Simulation summary

formula  space group  functional  result
Ga2Ca5As6  Pbam, #55  DFT-r2SCAN  shortest Ga–As bond length 2.47 Å; nearest-neighbour As–As distance 2.49 Å; shortest Ca–As bond length 2.98 Å
BaSr2Np3N8  R3m  DFT-r2SCAN  shortest Np–N bond length 2.13 Å; shortest Sr–N bond length 2.51 Å; shortest Ba–N bond length 2.59 Å
SrSn2P2  R-3m  r²SCAN+rVV10  shortest Sn–P bond length 2.71 Å; shortest Sr–P bond length 3.07 Å
Cu(C3H4O3N)2·2H2O  P-1, #2  r²SCAN+rVV10  shortest H–O bond length 0.98 Å; shortest H–C bond length 1.09 Å; shortest C–O bond length 1.23 Å; shortest N–C bond length 1.29 Å; shortest Cu–O bond length 1.94 Å
BeCeLaN3  P2_1/m, #11  DFT-r2SCAN  shortest Be–N bond length 1.68 Å; shortest Ce–N bond length 2.33 Å; shortest La–N bond length 2.53 Å
Tl2PbO4  Fd-3m  DFT-r2SCAN  shortest Tl–O bond length 2.30 Å; shortest Pb–O bond length 2.37 Å
Mo2Sm2C3  C2/m, #12  DFT-r2SCAN  shortest Mo–C bond length 2.03 Å; shortest Sm–C bond length 2.53 Å
CH3NH3SnBr3  Pm  r²SCAN+rVV10  shortest N–H bond length 1.03 Å; shortest H–C bond length 1.09 Å; shortest H–Br bond length 2.59 Å; shortest Sn–Br bond length 2.76 Å